YPd2Bi [Fm-3m, No. 225], p-type conduction | r2SCAN+SOC (remark: The undoped crystal's own electrons and holes change the coefficient by 10 μV/K or more up to 10²¹ per cm³ at 300 K, up to 10²¹ at 600 K and up to 10²¹ at 900 K, and the second set's often at heavier doping and lower temperature too. Those values hang on the overlap, and on giving electrons and holes the same relaxation time. HSE06 gives these bands no gap) | highest power factor over relaxation time (300 K) 3.6 ×10¹⁰ W/(m K² s) | highest power factor over relaxation time (600 K) 6.9 ×10¹⁰ W/(m K² s) | highest power factor over relaxation time (900 K) 6.4 ×10¹⁰ W/(m K² s)
MgAlO(PO4) [P21/c], electrons | HSE06+SOC | highest power factor over relaxation time (300 K) 2.9 ×10¹⁰ W/(m K² s) | highest power factor over relaxation time (600 K) 8.2 ×10¹⁰ W/(m K² s) | highest power factor over relaxation time (900 K) 15 ×10¹⁰ W/(m K² s)
GaAlSb2 [I-42d, No. 122], electrons in the conduction band | r2SCAN+SOC (remark: The undoped crystal's own electrons and holes change the coefficient by 10 μV/K or more up to 10¹⁸ per cm³ at 900 K, and the second set's often at heavier doping and lower temperature too. Those values hang on the gap, and on giving electrons and holes the same relaxation time. r2SCAN usually makes a gap too narrow. HSE06 gives these bands a gap of 1.23 eV) | highest power factor over relaxation time (300 K) 23 ×10¹⁰ W/(m K² s) | highest power factor over relaxation time (600 K) 70 ×10¹⁰ W/(m K² s) | highest power factor over relaxation time (900 K) 120 ×10¹⁰ W/(m K² s)
beta-K2SO4, electrons in the conduction band | HSE06+SOC | highest power factor over relaxation time (300 K) 3.0 ×10¹⁰ W/(m K² s) | highest power factor over relaxation time (600 K) 8.3 ×10¹⁰ W/(m K² s) | highest power factor over relaxation time (900 K) 15 ×10¹⁰ W/(m K² s)